| formula | symmetry | method | T_c (aniso. Eliashberg) [K] |
|---|---|---|---|
| La2SeCl2 | R-3m | anisotropic Eliashberg theory in PBEsol | 0.0 |